## HfVSi (#139)
r²SCAN results
magnitude of CQ(V): 1.43 MHz
maximum vanadium nuclear quadrupole resonance (NQR) frequency: 0.297 MHz
Vzz at the Si nucleus: -0.11 ×10²¹ V/m²
Si-site field-gradient asymmetry parameter: 0.00